DFT results

We ran r2SCAN on MnIr2 [Pnma] and found that its energy above hull is 79 meV/atom, its cohesive energy is 6.07 eV/atom, its states at Fermi level is 0.72 per eV per atom, its unenhanced Sommerfeld coefficient is 5.07 mJ/(mol K²), its density is 17.58 g/cm³ and its formation energy with spin-orbit coupling is -0.252 eV/atom.
When FeCo3 [P2/m] is calculated with r2SCAN, the energy above hull is 23 meV/atom, the cohesive energy is 4.80 eV/atom, the states at Fermi level is 0.75 per eV per atom, the unenhanced Sommerfeld coefficient is 7.08 mJ/(mol K²) and the density is 8.63 g/cm³.
We ran r2SCAN on HfTi2PtN [P4/mmm] and found that its energy above hull is 55 meV/atom, its cohesive energy is 6.56 eV/atom, its states at Fermi level is 0.49 per eV per atom, its unenhanced Sommerfeld coefficient is 5.80 mJ/(mol K²), its density is 11 g/cm³ and its formation energy with spin-orbit coupling is -1.318 eV/atom.
When La2ScRh3As4 [P-4m2] is calculated with r2SCAN, the energy above hull is 105 meV/atom, the cohesive energy is 5.13 eV/atom, the states at Fermi level is 0.42 per eV per atom, the unenhanced Sommerfeld coefficient is 9.9 mJ/(mol K²) and the density is 7.84 g/cm³.
We ran r2SCAN on Ni3Rh4Ir2 [C2/m] and found that its energy above hull is 36 meV/atom, its cohesive energy is 5.53 eV/atom, its states at Fermi level is 1.19 per eV per atom, its unenhanced Sommerfeld coefficient is 25.20 mJ/(mol K²), its density is 13.87 g/cm³ and its formation energy with spin-orbit coupling is 0.011 eV/atom.
We ran r2SCAN on SmCoIn5 [P4/mmm] and found that its energy above hull is 1 meV/atom, its states at Fermi level is 0.31 per eV per atom, its unenhanced Sommerfeld coefficient is 5.18 mJ/(mol K²) and its density is 8.32 g/cm³.
We ran r2SCAN on CaAuCd [Pnma] and found that its energy above hull is 0.0 meV/atom, its cohesive energy is 2.87 eV/atom, its states at Fermi level is 0.42 per eV per atom, its unenhanced Sommerfeld coefficient is 2.94 mJ/(mol K²), its density is 8.22 g/cm³ and its formation energy with spin-orbit coupling is -0.681 eV/atom.
We ran r2SCAN on Sr12MgAg5 [Immm] and found that its energy above hull is 20 meV/atom, its cohesive energy is 2.24 eV/atom, its states at Fermi level is 0.74 per eV per atom, its unenhanced Sommerfeld coefficient is 31.5 mJ/(mol K²) and its density is 3.78 g/cm³.